Calculated properties

* Cu₃Fe₂O₆ (copper iron oxide) (Im3̄m): r2SCAN+U bulk modulus B 120 GPa
* CaSn₂S₂ (calcium tin sulfide) (P3̄m1): r2SCAN+rVV10 bulk modulus B 48 GPa
* GeAs2 (Pbam): r2SCAN+rVV10 bulk modulus B 27 GPa
* Hf₄InGaC₂ (hafnium indium gallium carbide) (P3̄m1), 3/3 SL: PET-MAD-S 1.6 (machine-learned potential) bulk modulus B 122 GPa
* BaAu₂F₈ (barium gold fluoride) (I4̄): r²SCAN bulk modulus B 24 GPa
* La2MgPd3Ge4 (P-4m2): r²SCAN bulk modulus B 101 GPa
* TaMo₂WN₄ (tantalum molybdenum tungsten nitride) (Amm2): HSE06 bulk modulus B 388 GPa
* intermetallic Ni₃Au₃Ga₂ (Pmmm): PBEsol bulk modulus B 179 GPa
* B6 Ba4 Be2 Cl2 I1 Na1 O18 Zr2 (P4₂nm): PBEsol bulk modulus B 55 GPa
* Sr2Ti6O13 (C2/m): r²SCAN bulk modulus B 140 GPa
* GaCrRuO₆ (gallium chromium ruthenium oxide) (P4₂nm): r2SCAN+U bulk modulus B 238 GPa
* intermetallic MgPdPtCu (Pmmm): r²SCAN bulk modulus B 153 GPa
* Cu3 Sb1 Se3 (Pnma): r²SCAN bulk modulus B 58 GPa
* Tc2ZnSi3 (C2/c): r²SCAN bulk modulus B 217 GPa
* O12 P2 Si1 Sn3 (P2₁2₁2₁): r²SCAN bulk modulus B 71 GPa
* ThIrP (thorium iridium phosphide) (I4₁md): r²SCAN bulk modulus B 175 GPa